First-principles data

crystal, space group, theory, result
WMoGeSi, P3m1, DFT-r2SCAN, conventional cell volume (4 atoms) 61.20 Å³
cubic BaCl2, Fm-3m, MS0, conventional cell volume (12 atoms) 398.3 Å³